{"formula": "tetragonal Rb2K2Na4Se3S", "sg": "I4mm", "xc": "LMBJ", "remark": "doubtful", "harmonic mean of the directional hole effective masses [m_0]": 2.012}
{"formula": "orthorhombic ZnP3", "sg": "Pmmn", "xc": "DFT-r2SCAN", "remark": "without LO-TO splitting", "highest optical phonon frequency at Γ [cm^-1]": 460}